| Crystal | Symmetry | Method | Remark | Result |
|---|---|---|---|---|
| UAu2Si2 (uranium gold silicide) | P4/nmm, no. 129 | PET-OMat-S (machine-learned potential) | not the ground state | cell volume V 189.5 Å³; number of atoms in the cell 10 |
| TlNO2 | Cmc21, no. 36 | r2SCAN meta-GGA | - | cell volume V 282.1 Å³; number of formula units Z 4 |
| Rb4Cr3Cl10 (rubidium chromium chloride) | C2, no. 5 | r2SCAN+U+rVV10 | - | cell volume V 911.9 Å³; number of atoms in the cell 34 |
| U3Zr2C5 | C2/m | r2SCAN meta-GGA | - | cell volume V 291.0 Å³; number of atoms in the cell 20 |
| Ga2SeS | P2/m, no. 10 | MACE-MPA-0+D3(BJ) (machine-learned potential) | - | cell volume V 188.2 Å³; number of formula units Z 2; volume per atom 23.53 Å³ |
| Ba2MgO2I2 | I4/mmm, no. 139 | r2SCAN meta-GGA | - | cell volume V 373.8 Å³; number of atoms in the cell 14 |
| HgZnSeTe | P3m1, no. 156 | r2SCAN meta-GGA | - | cell volume V 115.5 Å³; number of formula units Z 1; volume per atom 28.87 Å³ |
| intermetallic Mg7Ag | P4/mmm, no. 123 | r2SCAN meta-GGA | - | cell volume V 172.0 Å³; number of atoms in the cell 8 |